DFT results

compound & space group & functional & lowest optical vibration at Γ [cm⁻¹] & highest vibration at Γ, with the longitudinal shift [cm⁻¹] & polar coupling factor 1/ε∞ − 1/ε0 \\
\hline
tetragonal Al2 Ge1 Te1 & I-42d & r2SCAN+rVV10 & 75 & 404 & 0.0185 \\